Computed values

GaHf4O8 (space group F-43m), (001) in-plane biaxial strain of -1.5% / DFT (r2SCAN) / volume 14.8 Å³/atom
rhombohedral HgIn(10-14) on top of double perovskite Ca3WO6(001) / r2SCAN+rVV10 / shortest distance across 2.15 Å / interface dipole 1.81 eV
AlCoLa (space group C2/m) / DFT-PBEsol / formation energy -0.40 eV/atom
IrCs4O4 (space group C2/m) / DFT (r2SCAN) / calculated least direct gap 1.01 eV / calculated band gap with spin-orbit coupling 0.90 eV
ZrGe2 on ZnS(001) / DFT (r2SCAN) / interface energy -0.17 J/m²
MnFeSi2 (space group P21) / DFT (r2SCAN) / formation energy -0.29 eV/atom
RuC4O4 (space group Ibam) / r2SCAN + SOC / valence spin splitting 0.00 meV / valence spin splitting coefficient α 0.00 eV Å / conduction spin splitting 0.00 meV / conduction spin splitting coefficient α 0.00 eV Å
InYCaBr6 (space group P-31c) / r2SCAN+rVV10 / field gradient Vzz (Ca) 0.171 ×10²¹ V/m² / field gradient's asymmetry (Ca) 0.00 / quadrupole coupling size (Ca) 0.168 MHz / highest NQR line (Ca) 0.036 MHz / field gradient Vzz (Y) -0.24 ×10²¹ V/m² / field gradient's asymmetry (Y) 0.00
ordered Ba0.25Sr0.75Cl2 (space group I4/mmm) / r2SCAN+rVV10 / electron density of states mass 0.83 m_e / effective density of conduction states at 300 K 1.9e+19 per cm³ / distance to the next conduction band 0.17 eV / hole mass 1.2 m_e / hole density of states mass 3.9 m_e / effective density of valence states at 300 K 1.9e+20 per cm³
Y5ZrN4 (space group C2/m) / DFT (r2SCAN) / shear modulus 78 GPa / Young's modulus 192 GPa
LiBaPO4 (space group P31c) / DFT (r2SCAN) / energy above hull 7 meV/atom / cohesive energy 5.55 eV/atom / density 4.03 g/cm³
YB2/AlGaN2(000-1) interface / DFT (r2SCAN) / interface energy 0.21 J/m²
olivine-type Mg2SiSe4 / DFT (r2SCAN) (remark: without LO-TO splitting) / highest zone-center phonon 465 cm-1
ReTe3 (space group I4mm) / r2SCAN+rVV10 / formation energy -0.01 eV/atom
AlAuMn (space group P4/mmm) / DFT (r2SCAN) / nearest neighbours (Mn–Al) 2.64 Å / nearest neighbours (Au–Al) 2.72 Å / nearest neighbours (Mn–Au) 2.83 Å
V3Ta2B6 (space group Cmmm) / DFT (r2SCAN) / volume 9.5 Å³/atom
MnAu3Te4 (space group P-43m) / r2SCAN+rVV10 / states at the Fermi level 0.43 per eV per atom
TiGeO4 (space group Cmmm), N on O's site, site 4h at 0.2 0 0.5, in the growth that favours it most / r2SCAN with HSE06 band edges / formation energy with Fermi level at valence band top (charge +1) 2.77 eV / formation energy with Fermi level at valence band top (charge 0) 3.09 eV / formation energy with Fermi level at valence band top (charge -1) 4.49 eV
PdTeSe3 (space group P-1) / hybrid DFT (HSE06) / calculated band gap 0.57 eV
AlHfTi6 (space group P-6m2), (0001) in-plane biaxial strain of -0.5% / PET-OMat-S (machine-learned potential) / lowest optical phonon at the zone centre (negative if imaginary) 50.52 cm⁻¹
In2Ag2TeSe3 (space group C2), V_Ag / DD-RSH-CAM / transition level above valence band (0/-1) 0.05 eV / transition level below conduction band (0/-1) 1.21 eV
CoCu2LaBa2O7(0 0 1) surface (space group Pmmm), Cu termination above 2 O / DFT (r2SCAN) / work function 5.86 eV
HfSe2I2 (space group P-1) / vdW-DF3-opt1 / calculated smallest direct gap 1.290 eV
Pm-3m ScPt(110) on I4/mcm Mo5Si3(100) / r2SCAN+rVV10 / work of separation 3.28 J/m² / shortest distance across 2.58 Å / contact potential -0.64 eV